Crystal, Symmetry, Method, Remark, Result
NiPd₅, P3̄m1, PBE, -, unit cell volume 88.33 Å³; number of atoms in the cell 6
AlIn₄Li₂As₃Se₄, C2, r2SCAN+rVV10, -, unit cell volume 1448 Å³; number of atoms in the cell 56; volume per atom 25.86 Å³
antifluorite Mg2Sn, Fm-3m, MACE-MPA-0 (machine-learned potential), -, unit cell volume (Z = 4) 310.9 Å³; volume per atom 25.91 Å³
super-tetragonal BFO, -, CHGNet 0.3.0 (machine-learned potential), not the ground state, unit cell volume 69.36 Å³; number of formula units Z 1